DFT results

Formula & Space group & Method & Remark & Enthalpy of formation [eV/atom] \\
\hline
lanthanum palladium fluoride (LaPd2F8) & C2/m & r2SCAN & - & -2.52 \\
C5H8O3 & C2/c & r²SCAN+rVV10 & - & -0.49 \\
Y2MgRu2 intermetallic & P4/mbm & r2SCAN & - & -0.22 \\
vanadium niobium oxide (VNbO4) & C2/m & HSE06 & - & -2.82 \\
Pb3SnS2Se2 & R-3m & HSE06 & - & -0.53 \\
Ni3Ag2Ga & Cmmm & r2SCAN & - & 0.03 \\
Bi5SbS9 & Cm & r²SCAN+D3(BJ) & - & -0.44 \\
AgMgPS2O2 & C2 & MACE-MPA-0 (machine-learned potential) & - & -1.33 \\
francium protactinium fluoride (FrPa2F11) & Ibam & r2SCAN & - & -3.92 \\
TiIr4Al5 intermetallic & P4/mmm & r²SCAN+rVV10 & doubtful: it includes the strain energy of another functional's geometry & -0.93 \\
calcium silver gold silicide (CaAgAuSi2) & I-4m2 & r2SCAN & - & -0.42 \\
TaSiAs & P4/nmm & r2SCAN & - & -0.55 \\
magnesium lead sulfide (Mg2PbS3) & P-3m1 & PBEsol & - & -1.14 \\
silver iron chloride (AgFeCl3) & C2/m & r²SCAN+U+rVV10 & - & -0.96 \\
ErPt2Si2 & I4/mmm & r2SCAN & - & -1.08 \\
copper cobalt oxide (Cu2CoO3) & Pmmn & r2SCAN & - & -0.84 \\